orthorhombic La₃AgO (space group Cmcm) by r2SCAN+rVV10 -> compression modulus 60 GPa
tetragonal ordered Al₀.₅Ga₀.₅Te (space group P4/mmm), superlattice, 1/1 stacking by MN15-L -> mean density of states in a window of roughly ±0.4 eV centred on E_F 0.385 states/eV per atom
Hf₅Te₄(100) (I4/m)/PbTiO₃(100) (P4mm) junction by r2SCAN+rVV10 -> minimum interfacial distance 1.93 Å, interface dipole -0.17 eV
tetragonal Y₄In₂O (101) surface (space group I4/mmm), terminated by YO over Y and, on the other side, terminated by Y over In by r²SCAN -> mean surface energy γ 1.16 J m-2, mean direction-averaged surface stress (tensile positive) 0.5 N/m
tetragonal Ga₄SnSb₂Te (space group I4̄2m), point defect Znᵢ by r2SCAN+rVV10, against HSE06's band edges -> donor level below the CBM 0.57 eV, distance of the deepest charge transition level from the closer band edge 0.21 eV
orthorhombic Fe₂CoAl₂Ga₂ (space group Fmmm), (001) in-plane biaxial strain of -3% by r²SCAN -> mean density of states in a window of roughly ±0.2 eV centred on E_F 0.368 states/eV per atom, E(ε) − E(0) 30.55 meV/atom, avg. in-plane stress (+ = tension) -13.41 GPa
SrIr2Zn9 (space group I41/amd) by r²SCAN -> NN Ir–Zn separation 2.57 Å, NN Sr–Zn separation 3.35 Å
CuAu-ordered Ga₀.₅Al₀.₅N (space group P4̄m2), self-trapped electron by r²SCAN (remark: no self-trapped carrier was found) -> energy gain of the trapped state over the delocalized state 0.00 eV
rhombohedral Ra₂CoB₆O₁₂ (space group R3̄) by r2SCAN+U -> cobalt 3d occupation number per atom 7.2, normalized first moment of the occupied Co 3d projected density of states about the VBM -2.17 eV, boron 2p occupation number per atom 1.1, normalized first moment of the occupied B 2p projected density of states about the VBM -5.94 eV, oxygen 2p occupation number per atom 5.0, normalized first moment of the occupied O 2p projected density of states about the VBM -3.90 eV
Au2AgSi (space group R-3m) by GGA-PBEsol -> mass density 13.37 g/cm3, mean NN distance 2.676 Å, length of lattice vector a 2.983 Å, c 25.62 Å, mean Si-site bond distance (CN = 12) 2.795 Å
NaCoTaO4 (space group Pbcn) by r2SCAN+U -> mass density 6.50 g/cm3, energy above the lowest-energy combination of other phases 66 meV/atom
monoclinic LaMg₃Ni₂ (space group C2/m) by r²SCAN -> interband part of Im ε(ω) at a photon energy of 3 eV 10, interband part of Im ε(ω) at a photon energy of 5 eV 3.7